{"compound": "Sc2Mn5B4", "space_group": "Fmmm", "method": "DFT (r2SCAN)", "interband ε2 (3 eV)": 14, "interband ε2 (5 eV)": 8.2}
{"compound": "RhTe2Zr6", "space_group": "P-62m", "method": "DFT (r2SCAN)", "interband ε2 (0.5 eV)": 44, "interband ε2 (0.75 eV)": 47, "interband ε2 (1 eV)": 31, "interband ε2 (1.25 eV)": 38, "interband ε2 (1.5 eV)": 32, "interband ε2 (2 eV)": 24}
{"compound": "La2Pd2Pt4Si", "space_group": "I4/mmm", "method": "DFT (r2SCAN)", "interband ε2 (3 eV)": 13, "interband ε2 (5 eV)": 8.8}
{"compound": "Pt15AlSn4", "space_group": "P4/mmm", "method": "DFT (r2SCAN)", "interband ε2 (0.5 eV)": 15, "interband ε2 (0.75 eV)": 13, "interband ε2 (1 eV)": 21, "interband ε2 (1.25 eV)": 30, "interband ε2 (1.5 eV)": 34, "interband ε2 (2 eV)": 44}
{"compound": "Cu3Zn4Zr2", "space_group": "Fmmm", "method": "DFT (r2SCAN)", "interband ε2 (3 eV)": 12, "interband ε2 (5 eV)": 7.6}
{"compound": "Ca6PtSr2", "space_group": "Fm-3m", "method": "DFT (r2SCAN)", "interband ε2 (3 eV)": 2.4, "interband ε2 (5 eV)": 2.3}
{"compound": "Sc2RuAg", "space_group": "P4/mmm", "method": "DFT (r2SCAN)", "interband ε2 (3 eV)": 13, "interband ε2 (5 eV)": 7.8}
{"compound": "Ca3In2Sn4", "space_group": "C2/m", "method": "DFT (r2SCAN)", "interband ε2 (3 eV)": 19, "interband ε2 (5 eV)": 5.1}
{"compound": "Ni2Si3Y3", "space_group": "Cmcm", "method": "DFT (r2SCAN)", "interband ε2 (0.5 eV)": 42, "interband ε2 (0.75 eV)": 33, "interband ε2 (1 eV)": 25, "interband ε2 (1.25 eV)": 22, "interband ε2 (1.5 eV)": 19, "interband ε2 (2 eV)": 14}
{"compound": "Au2Cu4Zn", "space_group": "I4/mmm", "method": "DFT (r2SCAN)", "interband ε2 (0.5 eV)": 113, "interband ε2 (0.75 eV)": 95, "interband ε2 (1 eV)": 56, "interband ε2 (1.25 eV)": 29, "interband ε2 (1.5 eV)": 15, "interband ε2 (2 eV)": 10}
{"compound": "AlBaZn", "space_group": "Cmcm", "method": "r2SCAN+rVV10", "interband ε2 (3 eV)": 12, "interband ε2 (5 eV)": 3.9}
{"compound": "CaGaBi2", "space_group": "P4/nmm", "method": "r2SCAN+rVV10", "interband ε2 (0.5 eV)": 38, "interband ε2 (0.75 eV)": 24, "interband ε2 (1 eV)": 17, "interband ε2 (1.25 eV)": 15, "interband ε2 (1.5 eV)": 20, "interband ε2 (2 eV)": 35}
{"compound": "AuLa3N", "space_group": "Cmcm", "method": "r2SCAN+rVV10", "interband ε2 (3 eV)": 6.0, "interband ε2 (5 eV)": 7.2}
{"compound": "In2Rh3Sc2", "space_group": "R-3m", "method": "DFT (r2SCAN)", "interband ε2 (0.5 eV)": 40, "interband ε2 (0.75 eV)": 35, "interband ε2 (1 eV)": 34, "interband ε2 (1.25 eV)": 21, "interband ε2 (1.5 eV)": 20, "interband ε2 (2 eV)": 15}
{"compound": "Pd5BiSb", "space_group": "P4/mmm", "method": "DFT (r2SCAN)", "interband ε2 (0.5 eV)": 45, "interband ε2 (0.75 eV)": 32, "interband ε2 (1 eV)": 26, "interband ε2 (1.25 eV)": 25, "interband ε2 (1.5 eV)": 27, "interband ε2 (2 eV)": 17}
{"compound": "Fe4Zn", "space_group": "I4/m", "method": "DFT (r2SCAN)", "interband ε2 (3 eV)": 13, "interband ε2 (5 eV)": 5.3}
{"compound": "Sr2AuAs2", "space_group": "C2/m", "method": "r2SCAN+rVV10", "interband ε2 (0.5 eV)": 3.6, "interband ε2 (0.75 eV)": 2.8, "interband ε2 (1 eV)": 3.1, "interband ε2 (1.25 eV)": 4.7, "interband ε2 (1.5 eV)": 9.7, "interband ε2 (2 eV)": 11}
{"compound": "CuMoPd14", "space_group": "P4/mmm", "method": "DFT (r2SCAN)", "interband ε2 (0.5 eV)": 129, "interband ε2 (0.75 eV)": 106, "interband ε2 (1 eV)": 91, "interband ε2 (1.25 eV)": 58, "interband ε2 (1.5 eV)": 39, "interband ε2 (2 eV)": 22}
{"compound": "LaPd4Se2", "space_group": "P42/mnm", "method": "DFT (r2SCAN)", "interband ε2 (3 eV)": 12, "interband ε2 (5 eV)": 6.3}
{"compound": "IrSe2Ti6", "space_group": "P-62m", "method": "DFT (r2SCAN)", "interband ε2 (3 eV)": 17, "interband ε2 (5 eV)": 7.5}
{"compound": "MgRh5Zr4", "space_group": "P4/mmm", "method": "DFT (r2SCAN)", "interband ε2 (3 eV)": 13, "interband ε2 (5 eV)": 12}
{"compound": "Ag5La4Sb7", "space_group": "I-42m", "method": "r2SCAN+rVV10", "interband ε2 (0.5 eV)": 17, "interband ε2 (0.75 eV)": 13, "interband ε2 (1 eV)": 16, "interband ε2 (1.25 eV)": 14, "interband ε2 (1.5 eV)": 17, "interband ε2 (2 eV)": 15}
{"compound": "S4Sn3", "space_group": "R-3m", "method": "r2SCAN+rVV10", "interband ε2 (3 eV)": 15, "interband ε2 (5 eV)": 9.1}
{"compound": "NbNiRh", "space_group": "Amm2", "method": "DFT (r2SCAN)", "interband ε2 (0.5 eV)": 81, "interband ε2 (0.75 eV)": 61, "interband ε2 (1 eV)": 45, "interband ε2 (1.25 eV)": 36, "interband ε2 (1.5 eV)": 33, "interband ε2 (2 eV)": 31}
{"compound": "LaPtTl", "space_group": "P-62m", "method": "DFT (r2SCAN)", "interband ε2 (0.5 eV)": 64, "interband ε2 (0.75 eV)": 32, "interband ε2 (1 eV)": 25, "interband ε2 (1.25 eV)": 27, "interband ε2 (1.5 eV)": 26, "interband ε2 (2 eV)": 17}
{"compound": "Pt3Y5", "space_group": "P63/mcm", "method": "DFT (r2SCAN)", "interband ε2 (3 eV)": 6.7, "interband ε2 (5 eV)": 8.0}
{"compound": "ordered NiGe0.5Si0.5", "space_group": "P21/m", "method": "DFT (r2SCAN)", "interband ε2 (3 eV)": 13, "interband ε2 (5 eV)": 14}
{"compound": "ScSe4Te", "space_group": "C2/m", "method": "r2SCAN+rVV10", "interband ε2 (3 eV)": 17, "interband ε2 (5 eV)": 9.5}
{"compound": "AlIn2Y2", "space_group": "P4/mbm", "method": "DFT (r2SCAN)", "interband ε2 (0.5 eV)": 46, "interband ε2 (0.75 eV)": 35, "interband ε2 (1 eV)": 33, "interband ε2 (1.25 eV)": 24, "interband ε2 (1.5 eV)": 24, "interband ε2 (2 eV)": 22}
{"compound": "Cu3Zn7", "space_group": "C2/m", "method": "DFT (r2SCAN)", "interband ε2 (3 eV)": 9.7, "interband ε2 (5 eV)": 5.6}
{"compound": "Au2SrZn6", "space_group": "P4/mmm", "method": "DFT (r2SCAN)", "interband ε2 (3 eV)": 6.7, "interband ε2 (5 eV)": 2.6}
{"compound": "Ga2InIr2", "space_group": "P4/mbm", "method": "DFT (r2SCAN)", "interband ε2 (0.5 eV)": 90, "interband ε2 (0.75 eV)": 51, "interband ε2 (1 eV)": 38, "interband ε2 (1.25 eV)": 24, "interband ε2 (1.5 eV)": 16, "interband ε2 (2 eV)": 15}